Crystal & Symmetry & Case & Functional & Result & experimental value \\
\hline
ilmenite TiCdO$_3$ & R-3, no. 148 & - & GGA-PBEsol & frequency of the lowest Γ-point optical mode (negative values denote imaginary frequencies) 111.8 cm-1; average linear thermal expansion coefficient at 300 K 8.063 10⁻⁶/K; overall Grueneisen parameter (T = 300 K) 1.421; heat capacity at 300 K under constant pressure 99.35 J/(mol K); 298.15 K entropy 103.15 J/(mol K) & standard entropy 104.6 J/(mol K) (hexagonal, 298 K); TiCdO3 (phase not stated): heat capacity 98.5 J/(mol K) (298 K) \\
cesium rubidium silver antimonide CsRb$_2$Ag$_3$Sb$_2$ & R3m, no. 160 & element: Rb & r²SCAN, harmonic, at constant volume & r2SCAN harmonic phonon heat capacity at 298 K 196.8 J/(mol K) & - \\
B1 ZrC & - & - & GGA-PBE & average linear thermal expansion coefficient at 300 K 5.900 10⁻⁶/K; overall Grueneisen parameter (T = 300 K) 1.624; heat capacity at 300 K under constant pressure 38.52 J/(mol K); 298.15 K entropy 34.28 J/(mol K) & linear thermal expansion coefficient 6.73 10⁻⁶/K (293 to 1373 K), heat capacity 9.13 cal/(mol K) (298.15 K), standard entropy 7.96 cal/(mol K) (single crystal, 298.15 K) \\
strontium copper selenide SrCu$_2$Se$_2$ & I4/mmm, no. 139 & - & PET-OMAD-S (machine-learned potential) & 298.15 K entropy 212.60 J/(mol K) & - \\